Compound	Symmetry	Case	Functional	Remark	Result
Sn2Zr2S7Se	P3m1	-	r²SCAN+rVV10	-	m$_{h}$* (harmonic average over directions) 0.337 mₑ; median of the optical transition energies 5.007 eV
GaY$_{3}$O$_{6}$	Cmc2$_{1}$	+1% biaxial strain parallel to (001)	HSE06	doubtful	m$_{h}$* (harmonic average over directions) 1.717 mₑ
Rb2InGaS4	P2/m	-	optPBE-vdW	doubtful	m$_{h}$* (harmonic average over directions) 0.933 mₑ
Sr4ZnCdPb4O2S12	P-4	-	TM	doubtful	m$_{h}$* (harmonic average over directions) 0.483 mₑ